Computed values

crystal  space group  method  result
Ga2TeS  P63mc, #186  r2SCAN+D3(BJ)  conventional cell volume 207.1 Å³; number of formula units Z 2
AgCo  Pm-3m, #221  DFT-PBEsol  volume of the unit cell 27.64 Å³; number of formula units Z 1; volume per atom 13.82 Å³
LiTiPtGa  P4/nmm  DFT-r2SCAN  unit cell volume 120.0 Å³; number of atoms in the cell 8
Ag16Hg7RhGe8O32  P1  DFT-r2SCAN  cell volume V (64 atoms) 938.2 Å³
Al3In3AsSb5  Pmm2, #25  MACE-MPA-0+D3(BJ) (machine-learned potential)  volume of the conventional unit cell 366.4 Å³; number of formula units Z 1
TmDyCO  R3m, #160  DFT-r2SCAN  conventional cell volume (hexagonal axes) 177.5 Å³; number of formula units Z 3
WTaS3Te  P3m1, #156  PBE+D3(BJ)  conventional cell volume (Z = 1) 115.0 Å³
ScTiNi2  P4/mmm  PET-OMat-S (machine-learned potential)  unit-cell volume 59.25 Å³; number of formula units Z 1; volume per atom 14.81 Å³
Pt2NaTe3  R-3m, #166  DFT (LDA)  unit cell volume (hexagonal axes, Z = 6) 947.6 Å³
BiSbSeTe2  P2/m, #10  HSE06+D3  unit-cell volume 315.4 Å³; number of atoms in the cell 10
KTiO2  P41212  r2SCAN+rVV10  conventional cell volume 254.7 Å³; number of atoms in the cell 16; volume per atom 15.92 Å³
Fe4Lu3Ge4  Immm, #71  DFT-r2SCAN  volume of the conventional unit cell 370.7 Å³; number of atoms in the cell 22; volume per atom 16.85 Å³
Sn2Ir  Fm-3m, #225  SCAN  unit-cell volume 249.7 Å³; number of atoms in the cell 12; volume per atom 20.81 Å³
half-Heusler BiPtHo  -  SevenNet-l3i5 (machine-learned potential)  volume of the unit cell 304.6 Å³; number of formula units Z 4
KGeBiI6  P312, #149  PET-OMat-S+D3(BJ) (machine-learned potential)  conventional cell volume (Z = 1) 386.8 Å³
ZnNi12Cr3  P4/mmm, #123  DFT-r2SCAN  unit-cell volume 175.5 Å³; number of formula units Z 1
GeO2  I-4m2  DFT-PBE  unit cell volume 774.3 Å³; number of atoms in the cell 30
SnNb4Ti  Cmmm, #65  DFT-r2SCAN  unit cell volume (Z = 2) 220.4 Å³
dehydroxylated pyrophyllite (Al2Si4O11)  P-1  HSE06+D3  unit cell volume (Z = 1) 222.1 Å³
Ti2Ni  Fm-3m, #225  SevenNet-l3i5 (machine-learned potential)  volume of the unit cell 198.0 Å³; number of formula units Z 4
NbZr4Mg3N8  R-3m, #166  DFT-r2SCAN  cell volume V (hexagonal axes, Z = 3) 542.4 Å³; volume per atom 11.30 Å³
Sn2Sb2Se2Te3  Cm, #8  DFT-PBEsol  unit cell volume 550.3 Å³; number of formula units Z 2
CoFe3B2  Fmm2, #42  MACE-MPA-0 (machine-learned potential)  unit-cell volume (24 atoms) 213.8 Å³
BaYCuSe3  Cmcm  DFT-HSE06  conventional cell volume 623.4 Å³; number of formula units Z 4
MgS2  R-3m, #166  PET-OMat-S (machine-learned potential)  conventional cell volume (hexagonal axes, Z = 3) 187.7 Å³
NbW2B4  Immm  DFT-r2SCAN  unit cell volume (14 atoms) 137.8 Å³
CrMg2N3  C2/c, #15  DFT-PBEsol  volume of the unit cell (Z = 4) 262.5 Å³; volume per atom 10.94 Å³
hcp hafnium  P63/mmc, #194  DFT-PBE  unit cell volume 45.20 Å³; number of atoms in the cell 2
Rb2Li2ThO4  C2/m  r2SCAN+D3(BJ)  unit cell volume (Z = 2) 284.5 Å³; volume per atom 15.80 Å³
Bi4Pb2Sb2Te11  R3m, #160  DFT-r2SCAN  unit cell volume (hexagonal axes, Z = 3) 2025 Å³; volume per atom 35.52 Å³
Ni2RhIrMo12  Fm-3, #202  SevenNet-0 (machine-learned potential)  cell volume 979.2 Å³; number of atoms in the cell 64
Ta9S16  P-3m1  r2SCAN+rVV10  unit cell volume 465.5 Å³; number of formula units Z 1